{"compound": "MgN2Sn", "space_group": "P4/m", "method": "HSE06", "conventional cell volume [Å³]": 261.1, "number of formula units Z": 4}
{"compound": "nitratine (NNaO3)", "space_group": "R-3c", "method": "HSE06", "conventional cell volume (hexagonal axes, Z = 6) [Å³]": 381.0}
{"compound": "Na2P2PdPtS8", "space_group": "Fmmm", "method": "optB88-vdW", "conventional cell volume (56 atoms) [Å³]": 1317, "volume per atom [Å³]": 23.52}
{"compound": "O5V2", "space_group": "Cmm2", "method": "r2SCAN", "conventional cell volume [Å³]": 175.3, "number of formula units Z": 2, "volume per atom [Å³]": 12.52}
{"compound": "GeMn3Nb2", "space_group": "R-3m", "method": "r2SCAN", "conventional cell volume (hexagonal axes, Z = 3) [Å³]": 255.0}
{"compound": "Cr5Ir", "space_group": "P4/mmm", "method": "PBEsol", "conventional cell volume [Å³]": 69.97, "number of atoms in the cell": 6}
{"compound": "Sc3Se2Si", "space_group": "C2/c", "method": "r²SCAN+rVV10", "conventional cell volume [Å³]": 487.0, "number of formula units Z": 4, "volume per atom [Å³]": 20.29}
{"compound": "SnSi11", "space_group": "Cm", "method": "GFN1-xTB (tight binding)", "conventional cell volume [Å³]": 543.2, "number of atoms in the cell": 24}
{"compound": "AsB4N2P", "space_group": "Pm", "method": "HSE06", "conventional cell volume (8 atoms) [Å³]": 71.68, "volume per atom [Å³]": 8.960}
{"compound": "CNbSnV", "space_group": "P-3m1", "method": "r2SCAN", "conventional cell volume (8 atoms) [Å³]": 117.9}
{"compound": "BaP2Pd2", "space_group": "P4/mmm", "method": "MACE-MPA-0 (machine-learned potential)", "conventional cell volume (Z = 1) [Å³]": 105.9}
{"compound": "AlCo4Ti5", "space_group": "P4/mmm", "method": "PBEsol", "conventional cell volume (10 atoms) [Å³]": 133.7}